First-principles data

Q: What does r²SCAN+rVV10 give for Cs$_2$AuI$_5$ [No. 107]?
A: The interband spacing to the next-higher band at the electron band edge is 2.91 eV, the smallest energy separation to the next band among states near the valence band maximum is 0.00 eV, the smallest principal effective mass of holes is 0.32 m0, the highest hole effective mass in any crystal direction is 1.74 m0, the absolute VBM offset between spin channels is 0.00 eV and the VB1–VB2 splitting at the VBM is 0.46 eV.